Zr2Si [I4/mcm] was studied in DFT-r2SCAN, where its root-mean-square Fermi velocity equals 4.59 10⁵ m/s, its plasma frequency along a equals 2.77 eV, its plasma frequency along b equals 2.77 eV and its plasma frequency along c equals 4.69 eV. CsTl2MoCl8 [P2/m] was studied in r2SCAN+U+rVV10, where its electron density of states mass equals 3.2 m_e, its effective density of conduction states at 300 K equals 1.5e+20 per cm³, its distance to the next conduction band of its spin equals 0.25 eV, its hole mass equals 1.6 m_e, its hole density of states mass equals 2.9 m_e and its effective density of valence states at 300 K equals 1.2e+20 per cm³. TlSr2ScO5 [Ima2] was studied in DFT-r2SCAN, where its energy above hull equals 0.0 meV/atom, its cohesive energy equals 5.32 eV/atom, its density equals 6.05 g/cm³ and its formation energy with spin-orbit coupling equals -2.661 eV/atom. BaCoAl6 [P4/mmm] was studied in DFT-r2SCAN, where its mean Bader basin volume (Ba) equals 25.4 Å³, its mean Bader basin volume (Co) equals 28.1 Å³ and its mean Bader basin volume (Al) equals 17.3 Å³. cubic perovskite AgNiF3 [Pm-3m] was studied in r2SCAN+U, where its elastic constant (C11) equals 189 GPa, its elastic constant (C12) equals 60.2 GPa and its elastic constant (C44) equals 24.8 GPa. La6PdAu2 [P21/c] was studied in DFT-r2SCAN, where its net spin moment (with spin-orbit coupling) equals 1.25 μB per formula unit. Hf2AuAl [P4/mmm] was studied in DFT-r2SCAN, where its unscreened plasma energy of free electrons equals 4.71 eV, its least unscreened plasma energy over polarisations equals 3.54 eV, its lowest plasmon equals 14.68 eV, its plasmonic quality −ε1/ε2 at 633 nm equals 0.14, its sunlight absorbed by an opaque piece equals 40 % and its daylight through a 10 nm film equals 26 %. Within DFT-r2SCAN, Cu2ZnGe2 [P-3m1] is found to have a density of 7.31 g/cm³, an energy above competing phases of 206 meV/atom, a cohesive energy of 3.25 eV/atom and a states at Fermi level of 0.31 per eV per atom. Zr3Ti3Sn2P [P-62m] was studied in DFT-r2SCAN, where its volume equals 19 Å³/atom. NbFeCoIr [Pmmm] was studied in DFT-r2SCAN, where its mean Bader basin volume (Nb) equals 12.1 Å³, its mean Bader basin volume (Fe) equals 11.1 Å³, its mean Bader basin volume (Co) equals 11.9 Å³ and its mean Bader basin volume (Ir) equals 18.7 Å³. UAu2Al2 [P4/nmm] was studied in DFT-r2SCAN, where its electrons per atom (filled shells, U 6d) equals 2.6, its band centre from the Fermi level (filled shells, U 6d) equals -2.52 eV, its electrons per atom (filled shells, U 5f) equals 3.0, its band centre from the Fermi level (filled shells, U 5f) equals -0.48 eV, its electrons per atom (filled shells, Au 5d) equals 9.5 and its band centre from the Fermi level (filled shells, Au 5d) equals -5.54 eV. Cd(CH4N2S)2(SCN)2 [P-1] was studied in DFT-HSE06, where its calculated band gap equals 4.6 eV. Sr6SeSTe4 [C2/m] was studied in DFT-HSE06, where its calculated band gap equals 2.5 eV. RaAc2MnS5 [I4/mcm] was studied in r2SCAN+rVV10, where its mean spins with what they induce (Mn) equals 5 μB. Tl5LaBr8 [I-4] was studied in r2SCAN+rVV10, where its field gradient Vzz (La) equals 0.65 ×10²¹ V/m², its field gradient's asymmetry (La) equals 0.00, its quadrupole coupling size (La) equals 3.24 MHz and its highest NQR line (La) equals 0.695 MHz. Within WC, HfLi4Zn [F-43m] is found to have a calculated band gap of 0.0 eV. La3In2Ga [P-3m1] was studied in PET-MAD-S 1.6 (machine-learned potential), where its volume equals 29 Å³/atom. PdGa4Al [I4/mcm] was studied in DFT-r2SCAN, where its resistivity times mean free path along worst axis equals 36.8 ×10⁻¹⁶ Ω m². Within PET-OMAD-S (machine-learned potential), CsCuZnSe2 [Cmme] is found to have a formation energy of -0.7 eV/atom. Y2Al3Si2 [C2/m] was studied in DFT-r2SCAN, where its elastic constant (C46) equals 1.4 GPa. Within LDA (VWN)+SOC, Sc3Ni2Zn [P4/mmm] is found to have a calculated band gap of 0.0 eV. Within DFT-r2SCAN, Ca4Sn3GeN8 [R-3m] is found to have an energy above hull of 102 meV/atom, a cohesive energy of 4.32 eV/atom, a density of 5.76 g/cm³ and a formation energy with spin-orbit coupling of -0.549 eV/atom. Within r2SCAN+rVV10 shifted to the HSE06 gap, Sr2TbPaS6 [P21/c] is found to have a refractive index at 589 nm (at 10° from a) of 2.50, a refractive index at 589 nm (at 44° from c) of 2.52 and a refractive index at 589 nm (along b) of 2.53. Within r2SCAN+rVV10, Te2I [Pnma] is found to have an energy above hull of 0.0 meV/atom, a cohesive energy of 2.22 eV/atom, a density of 5.71 g/cm³ and a formation energy with spin-orbit coupling of -0.063 eV/atom. In the lab, it shows a density of 5.88 g/cm³ (single crystal, X-ray density, X-ray diffraction).